DFT-r2SCAN gives monoclinic TlSiTe$_{2}$ (P2$_{1}$/c, #14) a cell volume V (Z = 4) of 592.3 Å³.
DFT-r2SCAN gives HoCoSi2 (Cmcm) a cell volume V (Z = 4) of 253.6 Å³.